Calculated properties

Q: What does DFT-HSE06 give for orthorhombic Pb3ZrTi2O9 [Cmmm] (external pressure of 5 GPa)?
A: The calculated E_g is 3.24 eV.